First-principles data

According to DD-RSH-CAM, antisite S on the Zn sublattice in ordered Hg<sub>0.5</sub>Zn<sub>0.5</sub>S [P-4m2, no. 115] (remark: further charges may be stable) has an ε(+2/+1) − E<sub>v</sub> of 0.26 eV, an E<sub>c</sub> − ε(+2/+1) of 1.66 eV, an ε(+1/0) − E<sub>v</sub> of 0.88 eV, an E<sub>c</sub> − ε(+1/0) of 1.03 eV, an ε(0/-2) − E<sub>v</sub> of 1.80 eV and an E<sub>c</sub> − ε(0/-2) of 0.12 eV.
According to HSE06 hybrid DFT, interstitial Br in CuAlBr4 [P-42c] has an ε(0/-1) − E<sub>v</sub> of 1.39 eV and an E<sub>c</sub> − ε(0/-1) of 2.59 eV.
According to DD-RSH-CAM, In on Si's site in β-Si3N4 [P63/m] (remark: further charges may be stable) has an ε(0/-1) − E<sub>v</sub> of 1.44 eV and an E<sub>c</sub> − ε(0/-1) of 5.48 eV.
At the r²SCAN+rVV10 with HSE06 band edges level, a vacant Mo site in MoSeS [P-6m2, no. 187] (1d position, fractional coordinates 1/3, 2/3, 0.5) shows an ε(+1/0) − E<sub>v</sub> of 0.29 eV, an E<sub>c</sub> − ε(+1/0) of 0.70 eV, an ε(0/-1) − E<sub>v</sub> of 0.79 eV and an E<sub>c</sub> − ε(0/-1) of 0.20 eV.
According to r²SCAN with HSE06 band edges, H at an interstitial site in K<sub>3</sub>VO<sub>3</sub>S [P2<sub>1</sub>/m, no. 11] has an ε(+1/0) − E<sub>v</sub> of 2.64 eV, an E<sub>c</sub> − ε(+1/0) of 1.70 eV, an ε(0/-1) − E<sub>v</sub> of 3.83 eV and an E<sub>c</sub> − ε(0/-1) of 0.51 eV.
At the r²SCAN with HSE06 band edges level, Ba-site La in ordered Ba<sub>0.25</sub>Sr<sub>0.75</sub>O [Cmmm, no. 65] (remark: further charges may be stable) shows an ε(+1/0) − E<sub>v</sub> of 4.16 eV and an E<sub>c</sub> − ε(+1/0) of 0.01 eV.
According to HSE06 hybrid DFT, S-site F in GeS<sub>2</sub> [I-42d, no. 122] has an ε(+1/0) − E<sub>v</sub> of 1.91 eV, an E<sub>c</sub> − ε(+1/0) of 1.79 eV, an ε(0/-1) − E<sub>v</sub> of 2.01 eV and an E<sub>c</sub> − ε(0/-1) of 1.69 eV.
According to DD-RSH-CAM, Hg-site La in ordered Mg<sub>0.25</sub>Hg<sub>0.75</sub>Se [P-43m, no. 215] has an ε(+1/0) − E<sub>v</sub> of 1.04 eV and an E<sub>c</sub> − ε(+1/0) of 0.00 eV.
At the PBE0 level, a N–H defect pair (N<sub>O</sub>–H<sub>i</sub>) in bixbyite Y<sub>2</sub>O<sub>3</sub> shows an ε(+4/+3) − E<sub>v</sub> of 1.32 eV, an ε(+3/0) − E<sub>v</sub> of 1.63 eV and an ε(0/-2) − E<sub>v</sub> of 4.92 eV.
According to r²SCAN with HSE06 band edges, C-site Cd in 4H-SiC (Wyck. 2b, frac. coords. 1/3 2/3 0.44) (remark: further charges may be stable) has an ε(+4/+3) − E<sub>v</sub> of 0.55 eV, an E<sub>c</sub> − ε(+4/+3) of 2.60 eV, an ε(+3/+2) − E<sub>v</sub> of 1.10 eV, an E<sub>c</sub> − ε(+3/+2) of 2.04 eV, an E<sub>c</sub> − ε(+2/+1) of 1.59 eV and an ε(+1/0) − E<sub>v</sub> of 1.98 eV.
According to r²SCAN+rVV10 with HSE06 band edges, antisite Te on the Cd sublattice in ordered CdTe<sub>0.75</sub>Se<sub>0.25</sub> [R3m, no. 160] (site at 0 0 0.74, multiplicity 3, Wyckoff letter a) has an ε(-1/-2) − E<sub>v</sub> of 1.08 eV and an E<sub>c</sub> − ε(-1/-2) of 0.11 eV.
At the HSE06 hybrid DFT level, O-site N in K<sub>4</sub>Er<sub>3</sub>ScO<sub>8</sub> [R-3m, no. 166] (Wyckoff site 18h, x = 0.16, y = 0.84, z = 0.56) (remark: further charges may be stable; 4f levels left out) shows an ε(+3/+1) − E<sub>v</sub> of 1.25 eV, an E<sub>c</sub> − ε(+3/+1) of 4.25 eV, an ε(+1/0) − E<sub>v</sub> of 1.41 eV, an E<sub>c</sub> − ε(+1/0) of 4.09 eV, an ε(0/-1) − E<sub>v</sub> of 2.39 eV and an E<sub>c</sub> − ε(0/-1) of 3.10 eV.
At the r²SCAN with HSE06 band edges level, Ga-site Ti in hexagonal GaN (remark: further charges may be stable) shows an ε(+1/0) − E<sub>v</sub> of 2.91 eV and an E<sub>c</sub> − ε(+1/0) of 0.29 eV.
At the r²SCAN with HSE06 band edges level, O-site Cl in GeTa<sub>2</sub>O<sub>6</sub> [Cc, no. 9] (site at 0.42 0.42 0.08, multiplicity 4, Wyckoff letter a) shows an ε(+1/0) − E<sub>v</sub> of 2.72 eV, an E<sub>c</sub> − ε(+1/0) of 0.58 eV, an ε(0/-1) − E<sub>v</sub> of 2.82 eV and an E<sub>c</sub> − ε(0/-1) of 0.48 eV.
At the DD-RSH-CAM level, H at an interstitial site in BaAu<sub>2</sub>O<sub>4</sub> [I4<sub>1</sub>/a, no. 88] shows an ε(+1/-1) − E<sub>v</sub> of 2.77 eV and an E<sub>c</sub> − ε(+1/-1) of 1.30 eV.
According to HSE06 hybrid DFT, antisite N on the Si sublattice in YSi<sub>3</sub>N<sub>5</sub> [P2<sub>1</sub>2<sub>1</sub>2<sub>1</sub>, no. 19] (site at 0.03 0.66 0.84, multiplicity 4, Wyckoff letter a) (remark: further charges may be stable) has an ε(+1/0) − E<sub>v</sub> of 2.16 eV, an E<sub>c</sub> − ε(+1/0) of 2.98 eV, an ε(0/-1) − E<sub>v</sub> of 3.03 eV and an E<sub>c</sub> − ε(0/-1) of 2.12 eV.
According to HSE06 hybrid DFT, Be on Al's site next to Si on Al's site in wurtzite AlN [P63mc] (remark: at or just beyond a band edge in HSE06) has an ε(0/-2) − E<sub>v</sub> of 5.96 eV and an E<sub>c</sub> − ε(0/-2) of -0.36 eV.
At the r²SCAN with HSE06 band edges level, Zn-site Al in ZnMo<sub>2</sub>O<sub>7</sub> [P2<sub>1</sub>, no. 4] (remark: further charges may be stable) shows an ε(+1/0) − E<sub>v</sub> of 3.48 eV and an E<sub>c</sub> − ε(+1/0) of 1.37 eV.
According to r²SCAN with HSE06 band edges, O-site N in Ba<sub>2</sub>Ti<sub>4</sub>O<sub>9</sub>F<sub>2</sub> [C2/m, no. 12] (lattice site 4i, frac. coords [0.35, 0, 0.44]) has an ε(+1/0) − E<sub>v</sub> of 0.71 eV, an E<sub>c</sub> − ε(+1/0) of 3.40 eV, an ε(0/-1) − E<sub>v</sub> of 1.96 eV and an E<sub>c</sub> − ε(0/-1) of 2.16 eV.
At the DD-RSH-CAM level, Ge-site Sb in Ba<sub>2</sub>GeTe<sub>2</sub>Se<sub>2</sub> [P2<sub>1</sub>/m, no. 11] shows an ε(+1/0) − E<sub>v</sub> of 0.92 eV, an E<sub>c</sub> − ε(+1/0) of 1.01 eV, an ε(0/-1) − E<sub>v</sub> of 1.19 eV and an E<sub>c</sub> − ε(0/-1) of 0.74 eV.
According to r²SCAN+rVV10 with HSE06 band edges, Al-site Si in AgMg<sub>2</sub>AlTe<sub>4</sub> [I-42m, no. 121] has an ε(+1/0) − E<sub>v</sub> of 1.68 eV, an E<sub>c</sub> − ε(+1/0) of 0.99 eV, an ε(0/-1) − E<sub>v</sub> of 1.86 eV and an E<sub>c</sub> − ε(0/-1) of 0.82 eV.
At the r²SCAN+rVV10 with HSE06 band edges level, H at an interstitial site in stannite Cu<sub>2</sub>HgSiTe<sub>4</sub> [I-42m, no. 121] shows an ε(+1/-1) − E<sub>v</sub> of 0.40 eV and an E<sub>c</sub> − ε(+1/-1) of 0.44 eV.
At the r2SCAN meta-GGA level, Hf-site La in HfO<sub>2</sub> [Pca2<sub>1</sub>, no. 29] (remark: the host may rearrange around La_Hf(+1); the host may rearrange around La_Hf(+2)) shows an ε(+2/+1) − E<sub>v</sub> of -0.21 eV.
According to HSE06 hybrid DFT, a vacant O site in YSc<sub>3</sub>O<sub>6</sub> [P2<sub>1</sub>/m, no. 11] (crystallographic site 2e, x/a = 0.47, y/b = 0.25, z/c = 0.1) (remark: further charges may be stable) has an ε(+2/+1) − E<sub>v</sub> of 3.43 eV, an E<sub>c</sub> − ε(+2/+1) of 0.84 eV, an ε(+1/0) − E<sub>v</sub> of 3.97 eV and an E<sub>c</sub> − ε(+1/0) of 0.30 eV.